Simulation summary

r²SCAN+rVV10 run on RbK2Ag3Bi2 (space group No. 166) finished: conventional cell volume (hexagonal axes) = 761.8 Å³, number of atoms in the cell = 24
PBE+D3(BJ) run on CdHgTe2 (space group No. 115) finished: conventional cell volume = 140.3 Å³, number of formula units Z = 1
r2SCAN meta-GGA run on Mg4Au3Al (space group R-3m) finished: conventional cell volume (hexagonal axes) = 424.8 Å³, number of formula units Z = 3
r2SCAN meta-GGA run on Ti3Tc2Sn (space group No. 123) finished: conventional cell volume = 96.60 Å³, number of formula units Z = 1, volume per atom = 16.10 Å³
r2SCAN meta-GGA run on Ti4Ge3Si (space group P21/m) finished: conventional cell volume (16 atoms) = 250.1 Å³
r2SCAN meta-GGA run on LiYMgBN3 (space group No. 156) finished: conventional cell volume (Z = 1) = 87.22 Å³
PBE+U run on GdNi2Ga10 (space group No. 63) finished: conventional cell volume = 871.5 Å³, number of formula units Z = 4, volume per atom = 16.76 Å³
r2SCAN meta-GGA run on CsPdPtGe2 (space group No. 119) finished: conventional cell volume = 258.6 Å³, number of atoms in the cell = 10
r2SCAN meta-GGA run on NbCoNiIn (space group No. 216) finished: conventional cell volume (16 atoms) = 234.2 Å³, volume per atom = 14.64 Å³
r2SCAN meta-GGA run on CuAg2C3N3Se3 (space group Cm) finished: conventional cell volume (24 atoms) = 560.2 Å³
EAM (force field) run on Fe2Co2PtNi (space group P-3m1) finished: conventional cell volume = 68.53 Å³, number of atoms in the cell = 6
PET-OMat-S (machine-learned potential) run on TaNbCo3Al3 (space group No. 99) finished: conventional cell volume = 112.5 Å³, number of formula units Z = 1
BLYP run on Zr2Te (space group No. 194) finished: conventional cell volume (Z = 2) = 155.9 Å³
PET-MAD-S 1.6 (machine-learned potential) run on ordered Be2Hf0.25Zr0.75 (space group No. 69) finished: conventional cell volume (48 atoms) = 650.1 Å³, volume per atom = 13.54 Å³
PBE+D3(BJ) run on ordered ReS0.5Se1.5 (space group No. 164) finished: conventional cell volume = 220.6 Å³, number of atoms in the cell = 12
r²SCAN+rVV10 run on Pb(OH)I (space group No. 156) finished: conventional cell volume (Z = 1) = 85.44 Å³
r2SCAN meta-GGA run on Hg2NiWO6 (space group P1) finished: conventional cell volume (Z = 2) = 297.4 Å³
r²SCAN+rVV10 run on NaAgCu2O4 (space group No. 12) finished: conventional cell volume = 181.9 Å³, number of formula units Z = 2, volume per atom = 11.37 Å³
GGA-PBEsol run on Ta2Ru3IrAl2 (space group No. 99) finished: conventional cell volume = 115.2 Å³, number of atoms in the cell = 8
r2SCAN meta-GGA run on Ho3Au2 (space group No. 127) finished: conventional cell volume (Z = 2) = 244.8 Å³
r2SCAN meta-GGA run on PbSrSn2O6 (space group No. 187) finished: conventional cell volume (10 atoms) = 152.1 Å³
GGA-PBEsol run on Ti4CoNi3 (space group Cm) finished: conventional cell volume = 209.8 Å³, number of formula units Z = 2, volume per atom = 13.11 Å³
r²SCAN+rVV10 run on Cu8Hg3TaSi4Te8Se8 (space group No. 5) finished: conventional cell volume = 1581 Å³, number of formula units Z = 2
r2SCAN meta-GGA run on Ag3Sb2Br9 (space group No. 143) finished: conventional cell volume (Z = 1) = 467.6 Å³
r²SCAN+U run on BeCrO4 (space group No. 82) finished: conventional cell volume (12 atoms) = 177.5 Å³, volume per atom = 14.79 Å³
r2SCAN meta-GGA run on LiMn3N (space group Pm-3m) finished: conventional cell volume (Z = 1) = 62.60 Å³
GGA-PBE run on Zr3Pd4Bi4 (space group No. 8) finished: conventional cell volume = 546.3 Å³, number of formula units Z = 2, volume per atom = 24.83 Å³
r2SCAN meta-GGA run on HfTi2Sn (space group Pmmm) finished: conventional cell volume = 77.02 Å³, number of formula units Z = 1, volume per atom = 19.26 Å³
AM05 run on Y2Pt3PdGa2 (space group No. 156) finished: conventional cell volume = 145.5 Å³, number of formula units Z = 1, volume per atom = 18.19 Å³
r2SCAN meta-GGA run on calcite LuBO3 finished: conventional cell volume (hexagonal axes) = 340.2 Å³, number of atoms in the cell = 30, volume per atom = 11.34 Å³
N12 run on Hf3Zr3N2 (space group No. 155) finished: conventional cell volume (hexagonal axes) = 412.2 Å³, number of formula units Z = 3
MACE-MPA-0 (machine-learned potential) run on CrS2 (space group No. 122) finished: conventional cell volume (12 atoms) = 287.9 Å³, volume per atom = 23.99 Å³